Calculated properties

V4Co2C (Fd-3m); r2SCAN; E_hull: 20 meV per atom; cohesive energy (E_coh): 5.42 eV per atom; electronic DOS g(EF): 0.54 per eV per atom; bare electronic specific heat coefficient γ: 8.96 mJ/(mol K²); density: 6.94 g/cm³
orthorhombic Zr6AsSe2 (Pnnm); r2SCAN; E_hull: 0.0 meV per atom; cohesive energy (E_coh): 5.75 eV per atom; electronic DOS g(EF): 0.71 per eV per atom; bare electronic specific heat coefficient γ: 15.03 mJ/(mol K²); density: 7.09 g/cm³
tetragonal Al2GaZn2 (I4/mmm); a learned potential, harmonic, at constant volume, without any electrons' part, on a structure that the potential relaxed and DFT didn't; MLIP harmonic CV(298 K): 119.0 J/(mol K)
orthorhombic CuNi (Pmmn); r2SCAN; E_hull: 62 meV per atom; cohesive energy (E_coh): 4.21 eV per atom; electronic DOS g(EF): 0.90 per eV per atom; bare electronic specific heat coefficient γ: 4.22 mJ/(mol K²); density: 9.29 g/cm³
amorphous Ge33Te45Se22; r2SCAN+rVV10 (remark: a learned potential made the glass); vibrational entropy at 300 K: 5.38 k_B per atom; zero point energy EZP: 22.9 meV per atom
Bi-substituted Pd5In3 (5 of 12 In sites); r2SCAN (remark: it fails the test of stability); volume change on formation from the elements: -14.00 %; enthalpy of formation: -0.4248 eV/atom; energy relative to competing phases: 0.0588 eV/atom
Sr2Ni2Ga3 (C2/m); r2SCAN; E_hull: 63 meV per atom; cohesive energy (E_coh): 3.48 eV per atom; electronic DOS g(EF): 0.43 per eV per atom; bare electronic specific heat coefficient γ: 7.14 mJ/(mol K²); density: 5.92 g/cm³
orthorhombic Pd4Si (Cmmm); r2SCAN; E_hull: 20 meV per atom; cohesive energy (E_coh): 4.69 eV per atom; electronic DOS g(EF): 0.37 per eV per atom; bare electronic specific heat coefficient γ: 4.30 mJ/(mol K²); density: 9.95 g/cm³ [expt.: Pd4Si (amorphous): Sommerfeld coefficient 1.55 ×10⁻⁴ k_B/K per atom (specific heat), density 10.3 g/cm³ (298 K)]
hexagonal NiCo (P-6m2); PBEsol+DMFT at 600 K with a fixed double counting; share of the density of states projected onto magnetic ions at the poorer gap edge in dynamical mean-field theory (0 if there is no gap or a wide band sets it): 0.00 %; electronic heat capacity coefficient by DMFT: 37.6 mJ/(mol K²)
hexagonal AlInCr4C2 (P-6m2); r2SCAN; E_hull: 30 meV per atom; cohesive energy (E_coh): 4.44 eV per atom; electronic DOS g(EF): 0.41 per eV per atom; bare electronic specific heat coefficient γ: 7.68 mJ/(mol K²); density: 6.13 g/cm³
La3SnO (Pm-3m); PET-OMAD-S (machine-learned potential); lowest optical-branch frequency at the BZ center (negative for an imaginary mode): 76.82 cm-1; isotropically averaged linear thermal expansion coefficient (TEC) at 300 K: 12.44 ×10⁻⁶ K⁻¹; mode-averaged Grüneisen parameter at T = 300 K: 1.619; Cp at 300 K: 121.25 J/(mol K); entropy at 298.15 K: 223.00 J/(mol K)
tetragonal GaAu2AgSr (I-4m2); r2SCAN; E_hull: 69 meV per atom; cohesive energy (E_coh): 3.36 eV per atom; electronic DOS g(EF): 0.32 per eV per atom; bare electronic specific heat coefficient γ: 3.75 mJ/(mol K²); density: 9.79 g/cm³; formation energy E_f calculated with spin–orbit coupling (SOC): -0.495 eV per atom
NaB6 (Pm-3m); r2SCAN, harmonic, at constant volume; harmonic phonon specific heat Cph at 298 K using the r2SCAN functional: 101.5 J/(mol K)
tetragonal InTi2HfC (P4/mmm); PBEsol+DMFT; Sommerfeld parameter γ: 11.275 mJ/(mol K²)
orthorhombic Fe2DySiC (Cmcm); r2SCAN; E_hull: 0.0 meV per atom; electronic DOS g(EF): 0.35 per eV per atom; bare electronic specific heat coefficient γ: 4.10 mJ/(mol K²); density: 7.73 g/cm³; total moment (4f moments not included): 0.00 μB per formula unit
cubic Ir2Nb (Fd-3m); PBEsol+DMFT; Sommerfeld parameter γ: 8.634 mJ/(mol K²)
tetragonal Cd4Pt2Sr (P4_2/mnm); r2SCAN+rVV10, harmonic, at constant volume; harmonic phonon specific heat Cph at 298 K using the r2SCAN functional: 170.8 J/(mol K)
tetragonal Al2Au2Co (I4/mmm), lattice parameters set to CoCu2Al2 values; PBEsol+DMFT; Sommerfeld parameter γ: 27.020 mJ/(mol K²)
tetragonal SnNbY (P4/nmm), (100) face, 4.2 Å thin film; PBEsol+DMFT; Sommerfeld parameter γ: 12.081 mJ/(mol K²)
tetragonal VTaN (P4/nmm); PBEsol+DMFT; Sommerfeld parameter γ: 3.747 mJ/(mol K²)
cubic NiCoTiHf (F-43m); r2SCAN; E_hull: 112 meV per atom; cohesive energy (E_coh): 5.45 eV per atom; electronic DOS g(EF): 0.76 per eV per atom; bare electronic specific heat coefficient γ: 7.20 mJ/(mol K²); density: 9.73 g/cm³; formation energy E_f calculated with spin–orbit coupling (SOC): -0.349 eV per atom
Ca2PaRh2 (C2/c); r2SCAN; E_hull: 0.0 meV per atom; cohesive energy (E_coh): 4.90 eV per atom; electronic DOS g(EF): 0.67 per eV per atom; bare electronic specific heat coefficient γ: 7.85 mJ/(mol K²); density: 6.84 g/cm³; formation energy E_f calculated with spin–orbit coupling (SOC): -0.624 eV per atom
BaSrAu2 (Amm2); r2SCAN; E_hull: 13 meV per atom; cohesive energy (E_coh): 3.46 eV per atom; electronic DOS g(EF): 0.65 per eV per atom; bare electronic specific heat coefficient γ: 6.12 mJ/(mol K²); density: 8.12 g/cm³; formation energy E_f calculated with spin–orbit coupling (SOC): -0.786 eV per atom
yuanjiangite (SnAu), element: Au; a learned potential, harmonic, on a structure that the potential relaxed and DFT didn't; MLIP ratio of the top to the bottom of the first phonon gap (1 if gapless): 1; MLIP zero-point energy E_ZPE: 17.7 meV per atom; vibrational entropy at 298 K from a machine-learning potential: 95.4 J/(mol K); average vibrational frequency of Au from a machine-learning potential: 83 cm-1; single-axis rms vibrational amplitude of gold at 298 K with a machine learning interatomic potential: 0.115 Å [expt.: standard entropy 93.7 J/(mol K) (298 K)]